{"formula": "mercury oxide (HgO)", "sg": "No. 186", "xc": "optB86b-vdW", "net magnetisation [μB per formula unit]": 0.00}
{"formula": "CuRbC2", "sg": "No. 131", "xc": "HSE06", "net magnetisation [μB per formula unit]": 0.00}
{"formula": "CaNaIBr2", "sg": "No. 2", "xc": "r²SCAN+rVV10", "net magnetisation [μB per formula unit]": 0.00}
{"formula": "Al5RhTi", "sg": "No. 123", "xc": "r²SCAN", "net magnetisation [μB per formula unit]": 0.00}
{"formula": "Pt2Rh5", "sg": "No. 12", "xc": "r²SCAN", "net magnetisation [μB per formula unit]": 0.00}
{"formula": "W4Cu2O11Te2", "sg": "No. 63", "xc": "r²SCAN", "net magnetisation [μB per formula unit]": 0.00}
{"formula": "alpha-quartz germanium oxide", "xc": "r²SCAN", "net magnetisation [μB per formula unit]": 0.00}
{"formula": "VNpCdO6", "sg": "No. 15", "xc": "r²SCAN+U", "net magnetisation [μB per formula unit]": 0.00}
{"formula": "copper(II) tantalate (CuTa2O6)", "sg": "No. 113", "xc": "PBEsol+SOC", "remark": "another spin order may be lower", "net magnetisation [μB per formula unit]": 1.00}
{"formula": "Rb2LiAlF6", "sg": "P4/mmm", "xc": "r²SCAN0", "net magnetisation [μB per formula unit]": 0.00}
{"formula": "WGdB4", "sg": "No. 191", "xc": "r²SCAN", "net magnetisation [μB per formula unit]": 6.80}
{"formula": "ZnEuGeS4", "sg": "No. 70", "xc": "r²SCAN", "net magnetisation [μB per formula unit]": 3.52}
{"formula": "rubidium dichloroiodide (RbICl2)", "sg": "No. 62", "xc": "r²SCAN+rVV10", "net magnetisation [μB per formula unit]": 0.00}
{"formula": "MoBaF6", "sg": "No. 148", "xc": "r²SCAN", "net magnetisation [μB per formula unit]": 2.0}
{"formula": "Cs2RuH5", "sg": "C2/m", "xc": "r²SCAN", "net magnetisation [μB per formula unit]": 0.00}
{"formula": "CuCo4Ti3", "sg": "No. 166", "xc": "r²SCAN", "net magnetisation [μB per formula unit]": 0.00}
{"formula": "La2Al2Ge", "sg": "Cmcm", "xc": "r²SCAN+rVV10", "remark": "the magnetic order is undecided", "net magnetisation [μB per formula unit]": 0.54}
{"formula": "Ba2GeTe2S2", "sg": "No. 11", "xc": "r²SCAN+rVV10", "net magnetisation [μB per formula unit]": 0.00}
{"formula": "C5H3ClCuN2O2", "sg": "No. 57", "xc": "r²SCAN+rVV10", "net magnetisation [μB per formula unit]": 0.00}
{"formula": "Mn3Te2Cl4", "sg": "No. 14", "xc": "r²SCAN+rVV10", "net magnetisation [μB per formula unit]": 0.00}
{"formula": "CrSCl", "sg": "Pmmn", "xc": "vdW-DF", "net magnetisation [μB per formula unit]": 3.0}
{"formula": "Zr2SiAsSe2", "sg": "No. 115", "xc": "r²SCAN+rVV10", "net magnetisation [μB per formula unit]": 0.00}
{"formula": "thallium pyrovanadate (Tl4V2O7)", "sg": "No. 164", "xc": "GGA-PBE", "net magnetisation [μB per formula unit]": 0.00}
{"formula": "Al7Ni5Y", "sg": "No. 44", "xc": "r²SCAN", "net magnetisation [μB per formula unit]": 0.00}
{"formula": "Sr2Bi3", "sg": "Pnna", "xc": "r²SCAN", "net magnetisation [μB per formula unit]": 0.00}
{"formula": "TiBaN2", "sg": "No. 122", "xc": "r²SCAN", "net magnetisation [μB per formula unit]": 0.00}
{"formula": "MnHg2F6", "sg": "No. 12", "xc": "r²SCAN+U+rVV10", "net magnetisation [μB per formula unit]": 4.58}
{"formula": "Co3FeMn2P3", "sg": "No. 38", "xc": "r²SCAN", "remark": "another spin order may be lower", "net magnetisation [μB per formula unit]": 8.49}
{"formula": "Ga2Mn", "sg": "No. 123", "xc": "r²SCAN", "net magnetisation [μB per formula unit]": 0.00}
{"formula": "Au2PbSb", "sg": "Pmc21", "xc": "GGA-PBEsol", "net magnetisation [μB per formula unit]": 0.00}
{"formula": "Au2CoSc3", "sg": "No. 123", "xc": "HSE06", "remark": "other calculations of this phase find no net moment", "net magnetisation [μB per formula unit]": 0.93}
{"formula": "AgCa2F6", "sg": "No. 2", "xc": "r²SCAN", "net magnetisation [μB per formula unit]": 1.00}